| formula | symmetry | method | remark | result |
|---|---|---|---|---|
| BiYZr | P4/nmm | r2SCAN meta-GGA | - | lowest zone-centre optic mode frequency (negative when imaginary) 66.93 cm^-1 |
| ordered HfIn₀.₅Ga₀.₅ | P4/mmm | r2SCAN meta-GGA | without LO-TO splitting | top zone-centre optical mode 208 cm^-1 |
| AlS₃Si | P3̄1m | r²SCAN+rVV10 | - | mean Bader basin volume V_Bader of Al 5.0 Å³; mean Bader basin volume V_Bader of Si 6.7 Å³; mean Bader basin volume V_Bader of S 28.3 Å³ |
| NO₂SrV | Ima2 | GW (G₀W₀@r²SCAN) | - | computed lowest direct band-gap energy E_dir 3.162 eV |